DFT results

With r²SCAN+rVV10, we obtain for scheelite-type NH₄TcO₄ an elastic constant (C11) of 45.1 GPa, an elastic constant (C12) of 29.7 GPa, an elastic constant (C13) of 19.1 GPa, an elastic constant (C33) of 33.0 GPa, an elastic constant (C44) of 10.5 GPa and an elastic constant (C66) of 18.5 GPa.
With r²SCAN+U, we obtain for triclinic Ti₄MgLa₃O₁₂ (space group P1, No. 1) an elastic constant (C24) of 1.7 GPa, an elastic constant (C25) of -3.7 GPa, an elastic constant (C26) of 11.0 GPa, an elastic constant (C34) of -5.2 GPa, an elastic constant (C35) of 15.5 GPa and an elastic constant (C36) of 13.7 GPa.
With DFT (r2SCAN), we obtain for orthorhombic Ru₃VTi₄ (space group Pmmm, No. 47) an elastic constant (C44) of 121 GPa, an elastic constant (C55) of 86.5 GPa and an elastic constant (C66) of 84.9 GPa.
Calculations on rhombohedral Cr₂ZnGeO₆ (space group R3, No. 146) with r²SCAN+U yield an elastic constant (C15) of -2.1 GPa.
With r²SCAN+U, we obtain for MnAsO4·H2O (space group C2/c) an elastic constant (C11) of 125 GPa, an elastic constant (C12) of 67.2 GPa, an elastic constant (C13) of 38.5 GPa, an elastic constant (C22) of 111 GPa, an elastic constant (C23) of 34.6 GPa and an elastic constant (C33) of 91.7 GPa.
Calculations on PbV2O6 (space group Pnma) with DFT (r2SCAN) yield an elastic constant (C11) of 137 GPa, an elastic constant (C12) of 80.4 GPa, an elastic constant (C13) of 56.3 GPa, an elastic constant (C22) of 213 GPa, an elastic constant (C23) of 48.1 GPa and an elastic constant (C33) of 84.1 GPa.
With DFT (r2SCAN), we obtain for tetragonal Mg₃La₅ (space group P4/mmm, No. 123) an elastic constant (C11) of 45.9 GPa, an elastic constant (C12) of 19.8 GPa, an elastic constant (C13) of 25.2 GPa, an elastic constant (C33) of 38.1 GPa, an elastic constant (C44) of 33.7 GPa and an elastic constant (C66) of 28.6 GPa.
With r²SCAN and HSE06, we obtain for monoclinic CrCsP₂S₇ (space group C2, No. 5) an elastic constant (C46) of -0.4 GPa.
With DFT (r2SCAN), we obtain for orthorhombic CuPdLa₂Ge₄ (space group Amm2, No. 38) an elastic constant (C44) of 54.9 GPa, an elastic constant (C55) of 55.9 GPa and an elastic constant (C66) of 45.1 GPa.
Calculations on rhombohedral NbNaN₂ (space group R3̄m, No. 166) with DFT (r2SCAN) yield an elastic constant (C11) of 424 GPa, an elastic constant (C12) of 87.9 GPa, an elastic constant (C13) of 38.0 GPa, an elastic constant (C33) of 206 GPa, an elastic constant (C44) of 57.6 GPa and an elastic constant (C14) of 2.3 GPa.
With DFT (r2SCAN), we obtain for orthorhombic AlTa₃ (space group Cmcm, No. 63) an elastic constant (C11) of 273 GPa, an elastic constant (C12) of 130 GPa, an elastic constant (C13) of 157 GPa, an elastic constant (C22) of 329 GPa, an elastic constant (C23) of 92.6 GPa and an elastic constant (C33) of 341 GPa.
With DFT (r2SCAN), we obtain for monoclinic Zn₂Ir₃Ti₂ (space group C2/m, No. 12) an elastic constant (C11) of 304 GPa, an elastic constant (C12) of 143 GPa, an elastic constant (C13) of 104 GPa, an elastic constant (C22) of 352 GPa, an elastic constant (C23) of 91.6 GPa and an elastic constant (C33) of 265 GPa.
With r²SCAN+rVV10, we obtain for monoclinic NbSbSe₄ (space group C2/m, No. 12) an elastic constant (C11) of 43.0 GPa, an elastic constant (C12) of 10.2 GPa, an elastic constant (C13) of 29.7 GPa, an elastic constant (C22) of 99.5 GPa, an elastic constant (C23) of 25.9 GPa and an elastic constant (C33) of 87.6 GPa.
Calculations on beta-LaB₅O₉ with DFT (r2SCAN) yield an elastic constant (C11) of 256 GPa, an elastic constant (C12) of 65.2 GPa, an elastic constant (C13) of 39.9 GPa, an elastic constant (C22) of 150 GPa, an elastic constant (C23) of 56.6 GPa and an elastic constant (C33) of 158 GPa.
Calculations on monoclinic InPtSr₂O₆ (space group P2₁/c, No. 14) with DFT (r2SCAN) yield an elastic constant (C44) of 66.7 GPa, an elastic constant (C55) of 57.1 GPa, an elastic constant (C66) of 64.1 GPa, an elastic constant (C15) of -2.7 GPa, an elastic constant (C25) of -1.5 GPa and an elastic constant (C35) of 1.9 GPa.
With r²SCAN+rVV10, we obtain for trigonal Sc₂Te₃ (space group P3̄1c, No. 163) an elastic constant (C11) of 77.9 GPa, an elastic constant (C12) of 22.0 GPa, an elastic constant (C13) of 25.8 GPa, an elastic constant (C33) of 75.0 GPa, an elastic constant (C44) of 30.8 GPa and an elastic constant (C15) of 1.7 GPa.